Simulation summary

formula  space group  system  method  remark  calculated VBM–CBM gap [eV]  experiment
Cs2AgCl7  #139  -  r2SCAN+rVV10  -  1.03  -
Zr5Ge2Sb2  P21/c  no spin  r2SCAN+rVV10  -  0.00  -
Ta4O5  I4/m  -  r2SCAN  -  0.00  -
ZnP2I  P21/c  -  HSE06  -  2.16  -
Mg2SnZnO4  #25  -  PBEsol+D3  -  0.97  -
Hf2PtSe4Te2  Cm  -  HSE06+D3(BJ)  -  0.83  -
MgHf3Ru4  #123  -  r2SCAN  -  0.00  -
K6InTe4Cl  P63mc  -  HSE06  -  2.90  -
BaCuInS3  Cmcm  -  HSE06  -  1.44  -
Ba(IO3)2  #15  -  DD-r2SCANH with spin-orbit coupling  -  6.21  -
CaGa2SiO6  #15  -  HSE06  -  4.95  -
SrMgH4  Cmc21  (010) surface, 6.6 Å film  HSE06  -  4.05  -
CaAg2SiSe4  I222  (100) surface, 14.1 Å film  HISS  doubtful: the cells may differ in a second way, such as a distortion that only some of them made, so their differences needn't come from the stated change  1.60  -
Hf2ZnC  #160  -  r2SCAN  -  0.00  -
Tl3AgCr4O14  #15  -  HSE06  -  2.85  -
RbGeP  #160  -  HSE06  -  1.26  -
Sr3ZnN  #221  -  r2SCAN+rVV10  -  0.00  -
C3H6IN3S2  C2/c  -  HSE06  -  3.44  -
CaNp(PO4)2  #5  -  r2SCAN  -  1.40  -
Gd5Co2O12  #1  -  HSE06  -  1.66  -
Rb7O2I3  #65  -  HSE06  -  1.92  -
GdYO3  #62  -  HSE06  -  6.16  -
C26H24CoN2O12  P-1  -  HSE06  -  3.47  -
GeSiC2  #160  at 5 GPa  HSE06  -  1.07  -
Sc5Ru6Sn  #65  -  r2SCAN  -  0.00  -
V2O5  P4/n  -  r2SCAN  -  1.51  V2O5 (Pmmn): band gap 2.2 eV (indirect)
CaLuS2  #166  -  PBEsol  -  0.00  -
InAl3As3P  #38  +1.5% shear strain between [100] and [001]  PBE0  -  2.50  -
Na2AgPdBr6  #1  -  HSE06  -  0.00  -
Ba2Ca2OSe2F2  #139  -  HSE06  -  4.19  -
CuTiTeO5  C2/m  -  r2SCAN+rVV10  -  0.82  -
Ba2Sc2O5  #57  -  HSE06  -  4.18  -